{"formula": "Ca3V2O3S4", "sg": "P63", "case": "at 600 K", "xc": "DFT (r2SCAN)", "50% thermal conductivity accumulation frequency at 100 nm grain size [1/cm]": 53, "90% thermal conductivity accumulation frequency at 100 nm grain size [1/cm]": 214}